BaGa2Ge2O8 (space group P21/c) / r²SCAN / unit cell volume 820.6 Å³ / number of formula units Z 4
scheelite lutetium orthovanadate / PET-MAD-S 1.6 (machine-learned potential) / unit cell volume 271.4 Å³ / number of atoms in the cell 24
Mg<sub>2</sub>NiCo<sub>2</sub>O<sub>5</sub> (space group P-1) / r2SCAN+U / unit cell volume 189.0 Å³ / number of atoms in the cell 20
BaAl<sub>2</sub>Sn<sub>2</sub> (space group P4/nmm) / GGA-PBEsol / unit cell volume 267.5 Å³ / number of atoms in the cell 10